With r2SCAN+rVV10, we obtain for hexagonal SrAs (P-62m, hexagonal) a magnetic moment of 0.00 μB/formula unit.

With mBEEF, we obtain for trigonal Sr2CoZnO2Te2 (P3m1, trigonal) (remark: another spin order may be lower) a total spin moment per formula unit of 3.00 μB.

Calculations on orthorhombic Mn2PtCu (F222, orthorhombic) with DFT-PBEsol (remark: not the ground state) yield a magnetic moment per formula unit of 7.52 μB.

Calculations on monoclinic CaAgO2 (C2/m, monoclinic) with HSEsol yield a net magnetic moment per formula unit of 0.00 μB.

Calculations on orthorhombic NaCu2NbS4 (Ama2, orthorhombic) with r2SCAN+rVV10 yield a magnetic moment per formula unit of 0.00 μB.

Calculations on trigonal TaReS3Se (P3m1, trigonal) with PBE+D3(BJ) yield a total magnetic moment of 0.22 μB/formula unit.

Calculations on monoclinic Cu2Al2CrSe5 (C2, monoclinic) with r2SCAN+rVV10 yield a total spin moment per formula unit of 4.0 μB.

With DFT-r2SCAN, we obtain for ErPdSb (P63mc) (remark: 4f moments left out) a magnetic moment of 0.00 μB per formula unit.

With r2SCAN0, we obtain for monoclinic ScGaO3 (C2/m, monoclinic) a net magnetic moment per formula unit of 0.00 μB.

With DFT-r2SCAN, we obtain for cubic NiHgF3 (Pm-3m, cubic) (remark: another spin order may be lower) a total magnetic moment per formula unit of 2.48 μB.

Calculations on orthorhombic Re4Tc5Ge (Amm2, orthorhombic) with DFT-r2SCAN yield a total magnetic moment of 0.00 μB/formula unit.

With DFT-r2SCAN, we obtain for hexagonal NiNb4Se8 (P63/mmc, hexagonal) a total spin moment of 1.74 μB per formula unit.

With r2SCAN+rVV10, we obtain for monoclinic SrCu2SnGeTe4 (Cm, monoclinic) a total magnetic moment per formula unit of 0.00 μB.

Calculations on hexagonal Fe2Cu3Ge (P63/mmc, hexagonal) with r2SCAN-L (remark: another spin order may be lower) yield a magnetic moment per formula unit of 5.25 μB.

With LAK, we obtain for Ti2FeNiSb2 (I-42d) a total spin moment of 0.00 μB/formula unit.

Calculations on tetragonal Fe2Ni3Zn (P4/mmm, tetragonal) with DFT-PBEsol (remark: doubtful) yield a total spin moment of 6.47 μB/formula unit.

With PBEsol+U, we obtain for tetragonal Li2MnSiSe4 (I-4, tetragonal) a net moment per formula unit of 0.00 μB.

Calculations on monoclinic NaLiBaGaAlO2N2 (P2/m, monoclinic) with DFT-r2SCAN yield a total magnetic moment per formula unit of 0.00 μB.

With DFT-r2SCAN, we obtain for monoclinic TaNbO4 (C2/m, monoclinic) a net magnetic moment per formula unit of 0.00 μB.

With r2SCAN+rVV10, we obtain for orthorhombic Na2CuAs (Cmcm, orthorhombic) a magnetic moment of 0.00 μB/formula unit.

Calculations on Ba3Fe8As8 (P4/mmm) with DFT-r2SCAN yield a net magnetic moment per formula unit of 0.00 μB.

With DFT-r2SCAN, we obtain for rhombohedral YGaO2 (R-3m, rhombohedral) a net moment of 0.00 μB per formula unit.

With DFT-r2SCAN, we obtain for rhombohedral MgPtF6 (R-3, rhombohedral) a magnetic moment per formula unit of 0.00 μB.

With r2SCAN+U, we obtain for NaNiF3 (Cmcm) a total magnetic moment per formula unit of 0.00 μB.

Calculations on triclinic K2Pt5Cl12 (P-1, triclinic) with r2SCAN+rVV10 yield a net magnetic moment per formula unit of 0.00 μB.

Calculations on RbCuThS3 (Pnma) with DFT-r2SCAN yield a net magnetic moment of 0.00 μB per formula unit.

With AM05, we obtain for tetragonal Fe2PtNi5 (P4/mmm, tetragonal) (remark: another spin order may be lower) a total magnetic moment of 9.37 μB/formula unit.

Calculations on trigonal K3V5O14 (P31m, trigonal) with DFT-r2SCAN yield a magnetic moment of 0.00 μB/formula unit.

With DFT-PBE, we obtain for monoclinic La2MnRhAl2 (P21/m, monoclinic) a magnetic moment of 0.00 μB per formula unit.

With TM, we obtain for rhombohedral Co2AgCu (R3m, rhombohedral) (remark: another spin order may be lower) a magnetic moment of 3.41 μB/formula unit.

With DFT-r2SCAN, we obtain for cubic CoSi26C27 (F-43m, cubic) a magnetic moment of 5.00 μB/formula unit.

Calculations on Co2RhNi2Al5 (P4mm) with AM05+SOC (remark: doubtful) yield a total magnetic moment per formula unit of 0.15 μB.